[r²SCAN] Mo₂Nb₄Ge₃C₃ (#15): mean Bader basin volume (Nb) = 12.8 Å³, mean Bader basin volume (Mo) = 13.5 Å³, mean Bader basin volume (Ge) = 18.9 Å³, mean Bader basin volume (C) = 10.8 Å³
[HSE06+D3(BJ)] Ta2W3S10 (P1), Br substituting for S (site 10 of 10), 1 in 20: density of states within about 0.4 eV of the Fermi level = 0.217 states/eV per atom
[rVV10] C₅H₅NTe₃ (#2), (001) biaxial strain, ε = +1.2%: energy relative to the unstrained cell = 0.406 meV/atom, mean in-plane stress, positive in tension = 0.128 GPa
[r2SCAN+U+rVV10 and HSE06] MnI₂ (#164): static dielectric constant = 8.4
[r2SCAN+rVV10] CaSbTe2 (P4/mmm): electrons per atom (filled shells, Te 5p) = 4.7, band centre from the Fermi level (filled shells, Te 5p) = -3.23 eV
[r2SCAN+rVV10] P4/nmm TaMoN(001) on P-3m1 Ta2C(0001): work of separation = 3.17 J/m², shortest distance across = 2.17 Å, contact potential = -2.34 eV
[r²SCAN] danburite (CaSi₂B₂O₈), (001)-oriented surface, CaB₂O₃-terminated, with 2 O beneath: outer atoms move out from slab middle (B) = -0.33 Å, outer atoms move out from slab middle (Ca) = -0.09 Å, outer atoms move out from slab middle (O) = 0.04 Å
[HSE06] a-Al₂₅Hf₁₂.₅O₆₂.₅, Ti at the Al position (TiAl), site-averaged (remark: this method failed its lab check; a learned potential made the glass): effective correlation energy U (charge 0) = 1.60 eV
[r2SCAN+rVV10 with HSE06 band edges] Pbcn CaNb2O6(010) on F-43m BeSe(110): valence offset (film less substrate) = -3.49 eV, conduction offset (film less substrate) = -1.54 eV
[r²SCAN] Ni₁₉Ge₁₂ (#5): electrons per atom (filled shells, Ni 3d) = 8.9, band centre from the Fermi level (filled shells, Ni 3d) = -2.27 eV, electrons per atom (filled shells, Ge 4s) = 1.5, band centre from the Fermi level (filled shells, Ge 4s) = -9.62 eV, electrons per atom (filled shells, Ge 4p) = 3.0, band centre from the Fermi level (filled shells, Ge 4p) = -4.42 eV
[r2SCAN+rVV10] TiIr₃(110) (Pm-3m)/Ca₃SnO(110) (Pm-3m) (remark: this method failed a lab check: work of separation): work of separation = 2.48 J/m²
[r²SCAN] ZnRh₂Ge (111) surface (#225), Rh-terminated, with Ge beneath and, on the other side, Zn-terminated, with Rh beneath: mean surface energy = 1.58 J/m², mean tensile surface stress averaged over directions = 3.0 N/m
[r2SCAN+rVV10 shifted to the HSE06 gap] CsScBr4 (C2/c): refractive index at 589 nm (at 49° from c) = 1.84, refractive index at 589 nm (along b) = 1.87, refractive index at 589 nm (at 20° from a) = 1.89
[r²SCAN] Fe₂Sb₃Te (#6): resistivity times mean free path along worst axis = 89.7 ×10⁻¹⁶ Ω m², spin polarisation of current = -8 %
[TM] marcasite-type RuN₂: calculated band gap = 0.00 eV
[PET-OMat-S (machine-learned potential)] Ru₃MnTi₂ (#123): elastic constant C44 = 85.59 GPa, Poisson's ratio (Hill average) = 0.295, longitudinal speed of sound in a polycrystal = 5.968 km/s, transverse speed of sound in a polycrystal = 3.217 km/s, elastic Debye temperature = 440.8 K
[GW (G₀W₀@r2SCAN)] CdSiN₂ (#122): calculated band gap = 3.27 eV
[r2SCAN+rVV10] SnZnO (#160): volume = 16.8 Å³/atom
[r²SCAN] ErCuW2O8 (P-1): shear modulus = 53 GPa, Young's modulus = 135 GPa
[r2SCAN+U] FeAcO₃ (#74): volume = 12.7 Å³/atom
[r²SCAN] YGeF₇ (#14), 300 K: lattice thermal conductivity (a) = 3.2 W/(m K), lattice thermal conductivity (b) = 3.1 W/(m K), lattice thermal conductivity (c) = 3.2 W/(m K)
[HSE06+SOC] Ag2HgSnTeS3 (Cm), holes: Seebeck coefficient at 600 K (doping 1e+18 per cm³) = 647 μV/K, Seebeck coefficient at 600 K (doping 1e+19 per cm³) = 463 μV/K, Seebeck coefficient at 600 K (doping 1e+20 per cm³) = 268 μV/K, Seebeck coefficient at 600 K (doping 1e+21 per cm³) = 95 μV/K
[r2SCAN with HSE06 band edges] Zr₃SiO₈ (#121), N at the O position (NO), 8i site at (0.2, 0.2, 0.42): transition level above valence band (+3/+2) = 1.37 eV, transition level below conduction band (+3/+2) = 4.28 eV, transition level above valence band (0/-1) = 1.89 eV, transition level below conduction band (0/-1) = 3.76 eV
[r²SCAN] SnCu₇ (#225): nearest neighbours (Cu–Cu) = 2.62 Å, nearest neighbours (Cu–Sn) = 2.62 Å
[r2SCAN+U] Mn₃P₄O₁₄ (#2): Curie Weiss temperature = 303 K
[PBEsol] AgLi₂NaI₄ (#121), uniaxial strain ε = -1.5% along [110]: lowest optical phonon at the zone centre (negative if imaginary) = 31.64 cm⁻¹, mean electronic relative permittivity = 3.517, long-wavelength refractive index (mean over directions) = 1.875
[HSE06] Ga1.25B0.75Se3 (Cc), random alloy: calculated band gap = 2.10 eV
[HSE06] SnZnF₄ (#2): calculated band gap = 4.11 eV
[r2SCAN+rVV10 shifted to the HSE06 gap] Sn₂MnSbSe₅ (#36): refractive index at long wavelengths = 4.48, electronic permittivity = 20.1, refractive index at 589 nm = 4.49, birefringence at long wavelengths = 0.108, birefringence at 589 nm = 0.593, onset of direct absorption at 1 per μm = 0.39 eV
[r2SCAN+SOC] MgCaBaTe₃ (#63): undoped conductivity over relaxation time (a, 900 K) = 0.00022 ×10¹⁸ per Ω m s, undoped conductivity over relaxation time (b, 900 K) = 0.00013 ×10¹⁸ per Ω m s, undoped conductivity over relaxation time (c, 900 K) = 0.00013 ×10¹⁸ per Ω m s
[r2SCAN+rVV10] Pu₂MnCs₂Se₆ (#12): energy above hull = 69 meV/atom, cohesive energy = 4.08 eV/atom, density = 5.85 g/cm³
[r²SCAN] Sr2CaNbO6 (P21/c): elastic constant (C44) = 59.6 GPa, elastic constant (C55) = 51.3 GPa, elastic constant (C66) = 56.8 GPa, elastic constant (C15) = 2.1 GPa, elastic constant (C25) = -11.1 GPa, elastic constant (C35) = 13.5 GPa